Simulation summary

Crystal; Space group; Method; Result
Sr41Zn19; P2/m; r²SCAN; conventional cell volume (Z = 1) 2417 Å³
monoclinic Sn2Te5; C2/m; r²SCAN; unit cell volume (14 atoms) 516.0 Å³
double perovskite NbScBa2O6; Fm-3m; GGA-PBE; unit cell volume (Z = 4) 569.5 Å³
tetragonal TiW3Nb2C6; P4mm; SG4; unit cell volume (12 atoms) 124.8 Å³
orthorhombic Nb6TiC2N5; Imm2; r²SCAN; cell volume V (28 atoms) 300.5 Å³
tetragonal Ti3VC4; I4/mmm; HSE; unit cell volume (16 atoms) 153.7 Å³
tetragonal BiAgCa; P4/nmm; GGA-PBEsol; unit-cell volume (6 atoms) 155.6 Å³
orthorhombic In2La2BaSe7; Pbam; r2SCAN+rVV10; cell volume (Z = 2) 661.4 Å³
rhombohedral Ta2NbC2; R-3m; r²SCAN; volume of the conventional unit cell (hexagonal axes, Z = 3) 192.1 Å³
tetragonal Ga4YN5; I4/m; PET-OMAD-S+D3(BJ) (machine-learned potential); unit cell volume (Z = 2) 206.2 Å³
rhombohedral sodium yttrium sulfide; R-3m; LDA; "unit-cell volume (hexagonal axes) 255.2 Å³; number of formula units Z 3"
orthorhombic scandium aluminate; Pmn21; BLYP; unit cell volume (Z = 2) 171.7 Å³
triclinic PtPo2I6; P-1; r2SCAN+rVV10; "unit-cell volume 356.9 Å³; number of atoms in the cell 9; volume per atom 39.66 Å³"
monoclinic SnIr2BaSb; P21/m; r²SCAN; volume of the unit cell (10 atoms) 233.0 Å³
Ta3Nb5Pt2; Amm2; r²SCAN; "unit cell volume 348.2 Å³; number of atoms in the cell 20; volume per atom 17.41 Å³"
rhombohedral Sc4CdP4S; R3m; GGA-PBEsol; unit cell volume (hexagonal axes, Z = 3) 754.3 Å³
tetragonal V3Hf; P4/nmm; LDA; "conventional cell volume (Z = 2) 116.4 Å³; volume per atom 14.56 Å³"
MgPd3Au3; P63/m; r²SCAN; unit-cell volume (Z = 2) 227.8 Å³
tetragonal Ga2Ru4NbTi; P4/mmm; GGA-PBEsol; volume of the conventional unit cell (Z = 1) 112.3 Å³
As; R-3m; r2SCAN+rVV10; cell volume V (hexagonal axes, 12 atoms) 287.0 Å³
monoclinic Ag2K3RbSb2; Pm; r2SCAN+rVV10; "unit cell volume 273.8 Å³; number of formula units Z 1"
trigonal diniobium nitride; P-3m1; PET-MAD-S 1.6 (machine-learned potential); volume of the conventional unit cell (3 atoms) 41.07 Å³
zincblende lithium fluoride; F-43m; rSCAN; "volume of the unit cell (Z = 4) 79.75 Å³; volume per atom 9.969 Å³"
CsKLi2O2; Cm; HSE; "cell volume 218.1 Å³; number of atoms in the cell 12"